Q: What does r2SCAN with HSE06's shift give for a-Si–Se (47 at.% Si and 53 at.% Se) (remark: a learned potential made the glass)?
A: The n(1550 nm) is 2.454.

Task: estimate the r2SCAN with HSE06's shift result for a-Ge–Si–Sb–Te (17 at.% Ge, 14 at.% Si, 5 at.% Sb and 64 at.% Te) (remark: a learned potential made the glass).
Answer: n(1550 nm) 3.766

Task: estimate the r2SCAN with HSE06's shift result for a-Ge–Te–Se (48 at.% Ge, 15 at.% Te and 37 at.% Se) (remark: a learned potential made the glass).
Answer: n(1550 nm) 4.128

Task: estimate the r2SCAN with HSE06's shift result for amorphous Sn7Se74S19 (remark: a learned potential made the glass).
Answer: n(1550 nm) 2.519

Task: estimate the r2SCAN with HSE06's shift result for a-Ge–As–Se (33 at.% Ge, 23 at.% As and 44 at.% Se) (remark: a learned potential made the glass).
Answer: n(1550 nm) 3.223

Task: estimate the r2SCAN with HSE06's shift result for a-Ge–Se–S (26 at.% Ge, 56 at.% Se and 18 at.% S) (remark: a learned potential made the glass).
Answer: n(1550 nm) 2.301